Computed values

Al1 In1 S6 Si2 (P312)
functional: HSE06+D3
volume of the unit cell (10 atoms): 210.4 Å³

Hf1 S6 Ta1 V1 (R3)
functional: rev-vdW-DF2
cell volume V (hexagonal axes, Z = 3): 529.5 Å³

Cs2CuCl7 (I4/mmm)
functional: r²SCAN+rVV10
cell volume (20 atoms): 568.8 Å³
volume per atom: 28.44 Å³

SnGeSi4 (Cm)
functional: LDA
unit-cell volume (Z = 2): 261.5 Å³

SrAg2GaGe (Imm2)
functional: r2SCAN
unit-cell volume: 218.0 Å³
number of formula units Z: 2

Fe1 La2 Na1 O6 (R-3)
functional: MACE-MPA-0 (machine-learned potential)
unit cell volume (hexagonal axes, Z = 3): 388.0 Å³
volume per atom: 12.93 Å³

Fe3 Ni1 (P4/mmm)
functional: r2SCAN
unit cell volume: 46.32 Å³
number of atoms in the cell: 4

Ge1 Ti1 (P63/mmc)
functional: PBEsol
unit cell volume: 83.41 Å³
number of atoms in the cell: 4

Au1 Ba1 O4 (P-1)
functional: HSE06
volume of the unit cell (12 atoms): 194.9 Å³

Re4 Sc1 Ti1 (F-43m)
functional: SOGGA
cell volume V: 390.7 Å³
number of atoms in the cell: 24
volume per atom: 16.28 Å³

tantalum dioxide fluoride (TaO2F) (P3121)
functional: r2SCAN
volume of the unit cell (12 atoms): 179.5 Å³

Co2 Mn2 S5 Zn1 (P3m1)
functional: r²SCAN+rVV10
unit-cell volume (Z = 1): 193.6 Å³

Mo6 Nb1 W5 (Immm)
functional: PBEsol
cell volume: 375.0 Å³
number of atoms in the cell: 24

dilithium tetraborate (Li2B4O7) (I41cd)
functional: rev-vdW-DF2
unit cell volume (Z = 8): 933.9 Å³

F2 Fe1 O8 Sb2 V1 (P-1)
functional: PBEsol
volume of the unit cell: 179.0 Å³
number of formula units Z: 1
volume per atom: 12.79 Å³

cesium tetrafluoroarsenite (CsAsF4) (P21)
functional: PBE
cell volume V: 274.0 Å³
number of atoms in the cell: 12